Calculated properties

Within DFT-r2SCAN, Hf5Te4 in I4/m is found to have a plasma frequency of 2.65 eV, a rms Fermi velocity of 3.29 ×10⁵ m/s, a resistivity times mean free path of 24.4 ×10⁻¹⁶ Ω m², a lowest plasma frequency of 2.65 eV, a highest plasma frequency of 2.66 eV and a resistivity times mean free path along best axis of 23.9 ×10⁻¹⁶ Ω m².

Within r²SCAN+rVV10, Sr2Au2Sb in C2/m is found to have a plasma frequency of 2.29 eV, a rms Fermi velocity of 4.05 ×10⁵ m/s, a resistivity times mean free path of 41.8 ×10⁻¹⁶ Ω m², a lowest plasma frequency of 1.24 eV, a highest plasma frequency of 2.97 eV and a resistivity times mean free path along best axis of 27.5 ×10⁻¹⁶ Ω m².

Ni3Pt2 in P21/m was studied in DFT-r2SCAN, where its plasma frequency equals 5.46 eV, its rms Fermi velocity equals 4.43 ×10⁵ m/s, its resistivity times mean free path equals 8.80 ×10⁻¹⁶ Ω m², its lowest plasma frequency equals 4.68 eV, its highest plasma frequency equals 6.56 eV and its resistivity times mean free path along best axis equals 6.18 ×10⁻¹⁶ Ω m².

Within DFT-r2SCAN, RuPdCuGe in F-43m is found to have a plasma frequency of 5.05 eV, a rms Fermi velocity of 5.60 ×10⁵ m/s and a resistivity times mean free path of 12.2 ×10⁻¹⁶ Ω m².